Computed values

Calculations on NaTiCl2F2 (C2/c) with r²SCAN+U yield an energy above hull of 39 meV/atom and a density of 2.52 g/cm³.
Calculations on ZnPO3F (P-1) with r²SCAN yield an energy above hull of 0.0 meV/atom, a cohesive energy of 4.70 eV/atom and a density of 3.27 g/cm³.
Calculations on TlBa2PuO6 (C2/m) with r²SCAN+U yield an energy above hull of 60 meV/atom and a density of 7.53 g/cm³.
With r²SCAN+rVV10, we obtain for C18S2F10 (P-1) an energy above hull of 278 meV/atom, a cohesive energy of 5.70 eV/atom and a density of 2.21 g/cm³.